Simulation summary

We ran r2SCAN+U on rhombohedral Ce₂TeF₄ (R-3m) and found that its magnetic moment is 0.00 μB per formula unit.
When orthorhombic Rb₂As₃ (Fmmm) is calculated with r2SCAN+rVV10, the magnetic moment is 0.00 μB per formula unit.
We ran r²SCAN on orthorhombic ThNi₈BeSi₄ (Ima2) and found that its magnetic moment is 0.00 μB per formula unit.
We ran r²SCAN on CaMn2Sn2 (I4/mmm) and found that its magnetic moment is 0.00 μB per formula unit.
When triclinic Cs₃Mn₃V₄O₁₆ (P-1) is calculated with r2SCAN+U (remark: the magnetic order is undecided), the magnetic moment is 12.00 μB per formula unit.
When monoclinic NaYHg₄O₄ (C2/m) is calculated with r²SCAN, the magnetic moment is 0.00 μB per formula unit.
When orthorhombic CsCuAm₂Se₄ (Cmcm) is calculated with r2SCAN+rVV10, the magnetic moment is 12.0 μB per formula unit.
When MgCd2O(OH)4 (P-3m1) is calculated with r2SCAN+D3, the magnetic moment is 0.00 μB per formula unit.